Computed values

[PET-OMat-S (machine-learned potential)] Ag2Sb in P4/nmm: unit cell volume = 129.1 Å³, number of formula units Z = 2
[r2SCAN] V5NiPt4 in P4/mmm: unit cell volume = 137.8 Å³, number of atoms in the cell = 10